Computed values

| compound | symmetry | case | method | remark | result |
|---|---|---|---|---|---|
| monoclinic hafnium dioxide | P21/c | Nb_Hf-Ca_Hf associate | r²SCAN | the host may rearrange around Ca_Hf–Nb_Hf(+1) | (+/-) level relative to the valence band maximum 0.15 eV |
| rhombohedral LaGaO3 | R-3c | interstitial H | DD-RSH-CAM | - | (+/-) level relative to the valence band maximum 4.88 eV; (+/-) level's depth below the conduction band minimum 1.62 eV |
| monoclinic Cu2Al2TeS3 | C2 | point defect V_Al | HSE06 | further charges may be stable | (-/2-) level relative to the valence band maximum 1.08 eV; (-/2-) level's depth below the conduction band minimum 1.30 eV; (2-/3-) level relative to the valence band maximum 1.63 eV; (2-/3-) level's depth below the conduction band minimum 0.75 eV |
| quartz-type BAsO4 | P3121 | As on B's site | HSE06 | further charges may be stable | (2+/0) level relative to the valence band maximum 2.90 eV; (2+/0) level's depth below the conduction band minimum 3.66 eV |
| w-aluminum nitride | - | Zr_Al-Sc_Al associate | HSE06 | - | (+/0) level relative to the valence band maximum 4.35 eV; donor ionization energy (+/0) 1.25 eV; acceptor ionization energy (0/-) 4.82 eV; (0/-) level's depth below the conduction band minimum 0.78 eV |
| tetragonal Al2CS | P-4m2 | point defect C_Al | r2SCAN with HSE06 band edges | - | (+/0) level relative to the valence band maximum 1.15 eV; donor ionization energy (+/0) 0.04 eV |
| tetragonal Al2TeSe2 | I41md | point defect V_Te | r2SCAN+rVV10 with HSE06 band edges | further charges may be stable | (2+/0) level relative to the valence band maximum 0.45 eV; (2+/0) level's depth below the conduction band minimum 2.84 eV; acceptor ionization energy (0/-) 2.41 eV; (0/-) level's depth below the conduction band minimum 0.87 eV; (-/2-) level relative to the valence band maximum 2.95 eV; (-/2-) level's depth below the conduction band minimum 0.34 eV |
| monoclinic Sr2Ti3O8 | C2/m | point defect Li_Sr | r2SCAN with HSE06 band edges | - | (+/-) level relative to the valence band maximum 1.16 eV; (+/-) level's depth below the conduction band minimum 3.34 eV |